First-principles data

Q: What does r2SCAN give for the palladium tin antimonide Pd6Sn2Sb [P-62m, #189]?
A: The average volume per atom is 17.2 Å3/atom.

Task: estimate the r2SCAN result for CsTmO2 [R-3m].
Answer: average volume per atom 17.8 Å3/atom